Calculated properties

[r2SCAN+rVV10] tetragonal Cs2RbCl3 (space group P4/mmm): unit-cell volume (Z = 1) = 195.1 Å³